Calculated properties

PBEsol predicts that AlInZnSeS3 (space group P1) has a unit cell volume of 160.1 Å³ and a number of formula units Z of 1.
LDA gives HfZrTiSe6 (space group R3) a unit cell volume (hexagonal axes) of 605.9 Å³ and a number of formula units Z of 3.
PET-OMat-S (machine-learned potential) gives L12 FePd3 (space group Pm-3m) a unit cell volume of 58.76 Å³ and a number of formula units Z of 1.
PBEsol gives GaScGd (space group I4/mmm) a unit cell volume of 282.2 Å³, a number of formula units Z of 4 and a volume per atom of 23.52 Å³.